Simulation summary

Calculations on Rb2CsKAg4Te4 (C2/m) with PBEsol+D3 yield a volume of 32.8 Å³/atom.
Calculations on MgTaF6 (P-1) with r2SCAN yield a volume of 13.9 Å³/atom.
With PET-OMAD-S (machine-learned potential), we obtain for ordered Sn0.8Ge0.2Te (I4/mmm) (uniaxially strained by +3% along [001]) a volume of 30.8 Å³/atom.
With r2SCAN, we obtain for In2PS (I41/amd) a volume of 21.2 Å³/atom.
With r2SCAN, we obtain for TaTi2C3 (P-3m1) a volume of 10.5 Å³/atom.
With SOGGA, we obtain for PtIn4 (Pm-3m) a volume of 26.9 Å³/atom.
With PBEsol, we obtain for BePbHgSe3 (Cm) a volume of 26.4 Å³/atom.
With r2SCAN+U, we obtain for Mn2Ti3GeO12 (Cmmm) a volume of 9.9 Å³/atom.